When cubic HfO2 (Fm-3m) is calculated with vdW-DF-C09, the volume of the conventional unit cell is 128.3 Å³ and the number of formula units Z is 4.
We ran PET-MAD-S 1.6+D3(BJ) (machine-learned potential) on iron trigallide (No. 136) and found that its volume of the conventional unit cell is 245.0 Å³ and its number of atoms in the cell is 16.
We ran vdW-DF2 on scheelite-type strontium molybdate(VI) (No. 88) and found that its volume of the conventional unit cell is 375.6 Å³, its number of formula units Z is 4 and its volume per atom is 15.65 Å³.
We ran HSE06 hybrid DFT on Cs3 O4 Sb1 (No. 44) and found that its volume of the conventional unit cell is 435.9 Å³ and its number of atoms in the cell is 16.
When Cl1 H1 N2 Pb4 (No. 166) is calculated with DFT (PBEsol), the volume of the conventional unit cell (hexagonal axes, 24 atoms) is 462.9 Å³.
When In4 S1 Se2 Te1 (No. 156) is calculated with SevenNet-l3i5+D3(BJ) (machine-learned potential), the volume of the conventional unit cell (8 atoms) is 243.6 Å³.
When Fe3 Mn2 Pt1 (No. 65) is calculated with MACE-MPA-0 (machine-learned potential), the volume of the conventional unit cell (Z = 2) is 148.7 Å³.
We ran r2SCAN+U on K2Ni2F9 (P-3m1) and found that its volume of the conventional unit cell (13 atoms) is 179.7 Å³.
We ran r2SCAN meta-GGA on rock-salt germanium(II) sulfide (No. 225) and found that its volume of the conventional unit cell (Z = 4) is 155.9 Å³ and its volume per atom is 19.49 Å³.
When Cd2MgZnTe4 (P-42m) is calculated with RPBE, the volume of the conventional unit cell (8 atoms) is 287.2 Å³.
We ran DFT (PBEsol) on O1 Si1 Zr1 (No. 129) and found that its volume of the conventional unit cell is 78.00 Å³ and its number of formula units Z is 2.
When delafossite LaCuO₂ is calculated with revPBE0, the volume of the conventional unit cell (hexagonal axes, Z = 3) is 219.6 Å³.
When β-GaSe (P63/mmc) is calculated with r2SCAN+D4, the volume of the conventional unit cell (8 atoms) is 197.6 Å³ and the volume per atom is 24.70 Å³.
When I2 O5 Ra3 Sc2 (No. 139) is calculated with HSE06+D3, the volume of the conventional unit cell (24 atoms) is 505.7 Å³.
We ran DFT-LDA on Pd3 Si4 Y2 Zn1 (No. 115) and found that its volume of the conventional unit cell (10 atoms) is 163.5 Å³ and its volume per atom is 16.35 Å³.
We ran r2SCAN meta-GGA on Y3Mn4Sn4 (Immm) and found that its volume of the conventional unit cell (Z = 2) is 499.3 Å³.
We ran r2SCAN meta-GGA on Al1 F5 In2 (No. 123) and found that its volume of the conventional unit cell (Z = 1) is 144.3 Å³ and its volume per atom is 18.04 Å³.
We ran HSE06 hybrid DFT on Ba2 F2 Fe1 O2 (No. 139) and found that its volume of the conventional unit cell (14 atoms) is 242.0 Å³.
We ran r2SCAN meta-GGA on In4 Sc4 Ti1 Zr3 (No. 12) and found that its volume of the conventional unit cell (24 atoms) is 536.4 Å³ and its volume per atom is 22.35 Å³.
When TiTa4N5 (R-3m) is calculated with r2SCAN meta-GGA, the volume of the conventional unit cell (hexagonal axes) is 1259 Å³ and the number of atoms in the cell is 120.
When Ca2IrRhN2 (Pmmm) is calculated with HSE06 hybrid DFT, the volume of the conventional unit cell (Z = 1) is 98.89 Å³ and the volume per atom is 16.48 Å³.
We ran DFT (PBE) on zinc-blende TiC (F-43m) and found that its volume of the conventional unit cell is 105.7 Å³, its number of atoms in the cell is 8 and its volume per atom is 13.22 Å³.
We ran PET-OMat-S (machine-learned potential) on titanium digermanide (No. 71) and found that its volume of the conventional unit cell (6 atoms) is 98.08 Å³.
When C4 Fe1 Lu1 Mn3 Sc1 (No. 5) is calculated with DFT (PBEsol), the volume of the conventional unit cell (Z = 2) is 211.8 Å³ and the volume per atom is 10.59 Å³.